Q: What does DFT (r2SCAN) give for monoclinic Al₃Ni₂Mg₂ (C2/m)?
A: The reflectivity at 450 nm is 54 %, the reflectivity at 550 nm is 58 %, the reflectivity at 633 nm is 55 % and the reflectivity at 650 nm is 54 %.

Task: estimate the rev-vdW-DF2 result for tetragonal Y₄O₄IBr₃ (I4mm).
Answer: calculated smallest direct gap 4.091 eV